Compound & Symmetry & Case & Theory & Remark & Result \\
\hline
melt-quenched amorphous P$_{0.05}$Se$_{0.95}$ & - & - & r2SCAN+rVV10 & a learned potential made the glass & dens. 4.140 g cm⁻³; Young's modulus E 12.237 GPa; mean coordination 2.050; average bond length 2.345 angstrom; formation energy per atom (E$_{form}$) 0.084 eV/atom \\
CsO3 & P21/c & - & DFT (r2SCAN) & - & modulus of elasticity in shear 7.0 GPa; elastic modulus 18.4 GPa; Poisson coefficient 0.31; crystallographic density D$_{x}$ 3.67 g cm⁻³; bulk modulus of elasticity 15.1 GPa; A^U 0.54 \\
CoRuIr3 & C2/m & - & DFT (r2SCAN) & - & log-log slope of magnetic moment versus volume 1.31; bulk modulus of elasticity 323 GPa \\
Cs$_{5}$KI$_{6}$ & C2/m, #12 & - & r2SCAN+rVV10 & - & hull distance 41 meV atom⁻¹; E$_{coh}$ per atom 2.87 eV/atom; crystallographic density D$_{x}$ 3.74 g cm⁻³; formation energy E$_{f}$ calculated with spin–orbit coupling (SOC) -1.730 eV/atom \\
Hf$_{2}$Rh & I4/mmm, #139 & - & DFT (r2SCAN) & - & magnetic moment per atom 0.00 Bohr magnetons per atom \\
chalcopyrite GaSb$_{0.5}$As$_{0.5}$ & - & electrons in the conduction band & r2SCAN+SOC & The undoped crystal's own electrons and holes change the coefficient by 10 μV/K or more up to 10¹⁸ per cm³ at 900 K, and the second set's often at heavier doping and lower temperature too. Those values hang on the gap, and on giving electrons and holes the same relaxation time. r2SCAN usually makes a gap too narrow. HSE06 gives these bands a gap of 0.97 eV & peak relaxation-time-normalized power factor at 300 K 12 ×10¹⁰ W/(m K² s); peak relaxation-time-normalized power factor at 600 K 39 ×10¹⁰ W/(m K² s); peak relaxation-time-normalized power factor at 900 K 77 ×10¹⁰ W/(m K² s) \\
ordered In$_{0.25}$Ga$_{0.375}$Al$_{0.375}$As & P3m1, #156 & P3m1 configuration, 30% heteroatomic pairs & PET-MAD-S 1.6+D3(BJ) (machine-learned potential) & - & ΔE$_{f}$ -0.45 eV/atom \\
Ta$_{2}$OsB$_{2}$ & P4/mnc, #128 & - & DFT (r2SCAN) & metallic, and in good metals electrons carry most of the heat & Pugh's ductility index (B/G) 1.78; compressional wave velocity 5.92 km/s; v$_{t}$ 3.36 km/s; average speed of sound 3.73 km/s; θ$_{D}$ 488 K; minimum lattice contribution to the thermal conductivity 1.4 W m-1 K-1 \\
Y$_{2}$MnO$_{4}$(AsO$_{4}$) & I$\bar{4}$m2, #119 & - & r2SCAN+U shifted to the HSE06 gap & - & absorption threshold for vertical transitions at α = 1 μm⁻¹ 3.61 eV; calculated onset energy in excess of the band gap E$_{g}$ 0.32 eV; absorption threshold for vertical transitions at α = 10 μm⁻¹ 3.65 eV; coefficient of direct absorption for 589 nm light 0.00 per μm; maximum theoretical PV efficiency for a 0.5-micrometer-thick absorber (direct absorption only) 0.8 % \\
La$_{8}$CoRhPt$_{2}$ & P2/m, #10 & - & DFT (r2SCAN) & - & ρλ product along the least favorable axis 39.8 ×10⁻¹⁶ Ω m² \\
Ca(H$_{2}$PO$_{4}$)$_{2}$·H$_{2}$O & P$\bar{1}$, #2 & - & r2SCAN+rVV10 & - & bulk modulus B$_{0}$ 45 GPa \\
ordered Zn$_{0.4}$Cd$_{0.2}$Hg$_{0.4}$Se$_{0.4}$Te$_{0.6}$ & P1, #1 & P1 configuration, 59% heteroatomic pairs & DFT (PBEsol) & - & ΔE$_{f}$ -0.35 eV/atom \\
Ca6AuIn2 & P42/mnm & - & DFT (r2SCAN) & - & ΔE$_{f}$ -0.53 eV/atom \\
Li$_{2}$CuInF$_{8}$ & Cmmm, #65 & - & DFT (r2SCAN) & - & m*$_{DOS}$ (electrons) 27 m_e; effective density of states in the conduction band at 300 K 3.6e+21 cm^-3; energy of the next same-spin conduction band above the lowest conduction band 0.51 eV; hole effective mass 10 m_e; hole DOS effective mass 17 m_e; effective density of states for holes at T = 300 K 1.7e+21 cm^-3 \\
AuInSnTe4 & I-4 & on the lattice of AgInSnTe4 & GW (G0W0 from r2SCAN) & - & calculated VBM–CBM gap 0.92 eV \\
CrRu5 & Cmmm & - & DFT (r2SCAN) & - & lowest zone-centre optic mode frequency (negative when imaginary) 109.9 cm-1 \\